According to GW (G0W0 from r2SCAN), TlCu2InCl6 [R-3] has a calculated minimum direct band gap of 2.759 eV.

Experimentally, unstrained GeO2 (phase not stated) has a refractive index of 1.708 (at 589 nm, cation coordination 4, mean if anisotropic). At the HSE06+BSE level, β-cristobalite-type germanium(IV) oxide [I-42d, #122] (+2.4% uniaxial strain along [001]) shows a binding energy E_bind of the lowest momentum-direct exciton of 1.171 eV, a spectral position of the lowest-energy bright exciton of 4.813 eV and a RI at 589 nm (incl. excitons) of 1.698.

At the DFT (r2SCAN) level, FeCo7Ni2 [P3m1] shows a DOS near EF (about ±0.4 eV) of 0.757 states/eV per atom, a DOS spin polarization near EF of -65.72 % and a highest spin magnetic moment among all atomic sites of 2.858 μ_B.

At the DFT (PBEsol) level, tetragonal Ir₃MgZr₂ [P4/mmm, #123] shows a lowest zone-center optical phonon frequency (negative if imaginary) of 82.44 cm-1.